- AlxGa1−xN (x = 0.6875)/AlxGa1−xN (x = 0.0625) heterostructure, coherently strained to (0001)-oriented GaN: HSE06 + spin-orbit coupling electron barrier from the first layer into the second -0.744 eV, calculated first layer's gap 4.447 eV, calculated second layer's gap 3.346 eV
- Al0.6875Ga0.3125N/In0.0625Al0.9375N on AlN(0001): HSE06 + spin-orbit coupling electron barrier from the first layer into the second 0.0913 eV, calculated first layer's gap 4.80 eV, calculated second layer's gap 4.97 eV
- InAs/In0.5625Al0.4375As0.875Sb0.125 heterostructure, coherently strained to (001)-oriented In0.75Al0.25As: HSE06 + spin-orbit coupling electron barrier from the first layer into the second 0.559 eV, hole barrier from the first layer into the second 0.123 eV, calculated first layer's gap 0.316 eV, calculated second layer's gap 0.998 eV
- GaAs/In0.0625Ga0.9375P0.8125Sb0.1875 heterostructure, coherently strained to (001)-oriented GaAs: HSE06 + spin-orbit coupling electron barrier from the first layer into the second 0.245 eV, hole barrier from the first layer into the second 0.020 eV, calculated first layer's gap 1.304 eV, calculated second layer's gap 1.570 eV
- InxAl1−xP (x = 0.9375)/In0.5Ga0.5As0.875P0.125 heterostructure, coherently strained to (001)-oriented InP: HSE06 + spin-orbit coupling electron barrier from the first layer into the second -0.312 eV, hole barrier from the first layer into the second -0.424 eV, calculated first layer's gap 1.483 eV, calculated second layer's gap 0.747 eV
- In0.5625Al0.4375As0.1875P0.8125/InxGa1−xAs (x = 0.5) heterostructure, coherently strained to (001)-oriented InP: HSE06 + spin-orbit coupling electron barrier from the first layer into the second -0.761 eV, hole barrier from the first layer into the second -0.455 eV, calculated first layer's gap 1.868 eV, calculated second layer's gap 0.652 eV
- InAs0.3125P0.6875/InP on InP(001): HSE06 + spin-orbit coupling electron barrier from the first layer into the second 0.148 eV, hole barrier from the first layer into the second 0.216 eV, calculated first layer's gap 1.020 eV, calculated second layer's gap 1.384 eV
- InxAl1−xN (x = 0.0625)/GaN heterostructure, coherently strained to (0001)-oriented GaN: HSE06 + spin-orbit coupling electron barrier from the first layer into the second -0.974 eV, calculated first layer's gap 4.72 eV, calculated second layer's gap 3.22 eV
- Hg0.1875Mg0.8125S0.75Te0.25/MgSe heterostructure, coherently strained to (001)-oriented InP: HSE06 + spin-orbit coupling electron barrier from the first layer into the second 0.617 eV, hole barrier from the first layer into the second 0.718 eV, calculated first layer's gap 2.188 eV, calculated second layer's gap 3.524 eV
- InxGa1−xSb (x = 0.25)/InxGa1−xSb (x = 0.375) heterostructure, coherently strained to (001)-oriented In0.25Ga0.75Sb: HSE06 + spin-orbit coupling electron barrier from the first layer into the second -0.008 eV, hole barrier from the first layer into the second -0.032 eV, calculated first layer's gap 0.320 eV, calculated second layer's gap 0.280 eV
- β-(AlxGa1−x)2O3 (x = 0.25)/β-AlxIn1−xGaO3 (x = 0.75) heterostructure, coherently strained to (001)-oriented β-Ga2O3: a dielectric-dependent hybrid + spin-orbit coupling electron barrier from the first layer into the second 0.052 eV, calculated first layer's gap 5.391 eV, calculated second layer's gap 5.496 eV
- Al0.8125Ga0.1875Sb/AlSb on GaSb(001): HSE06 + spin-orbit coupling electron barrier from the first layer into the second -0.002 eV, hole barrier from the first layer into the second 0.087 eV, calculated first layer's gap 1.371 eV, calculated second layer's gap 1.456 eV
- CdS0.0625Se0.625Te0.3125/In0.125Ga0.875As0.125Sb0.875 heterostructure, coherently strained to (110)-oriented GaSb: HSE06 + spin-orbit coupling (remark: this method failed a lab check: barrier for electrons) electron barrier from the first layer into the second 0.270 eV
- Cd0.875Mg0.125Se0.0625Te0.9375/CdTe heterostructure, coherently strained to (001)-oriented CdTe: HSE06 + spin-orbit coupling electron barrier from the first layer into the second -0.022 eV, hole barrier from the first layer into the second -0.089 eV, calculated first layer's gap 1.377 eV, calculated second layer's gap 1.266 eV
- In0.3125Al0.3125Ga0.375As0.4375Sb0.5625/In0.875Al0.125As on InAs(001): HSE06 + spin-orbit coupling electron barrier from the first layer into the second -0.621 eV, hole barrier from the first layer into the second 0.312 eV, calculated first layer's gap 0.796 eV, calculated second layer's gap 0.487 eV
- InxGa1−xN (x = 0.125)/InxAl1−xN (x = 0.1875) heterostructure, coherently strained to (10−10)-oriented GaN: HSE06 + spin-orbit coupling electron barrier from the first layer into the second 0.537 eV, calculated first layer's gap 2.769 eV, calculated second layer's gap 3.589 eV